Simulation summary

Cu3BiS4 (I-42m) by DFT (PBEsol) => ΔH_f -0.25 eV atom⁻¹
Al2V4O9 (C2/c) by r2SCAN+U => ΔH_f -2.78 eV atom⁻¹
ordered BeSn0.5Si0.5P2 (I-4) by hybrid DFT (HSE06) => ΔH_f -0.36 eV atom⁻¹
C12H20Cl2N2OPt (P-1) by r2SCAN+rVV10 => ΔH_f -0.23 eV atom⁻¹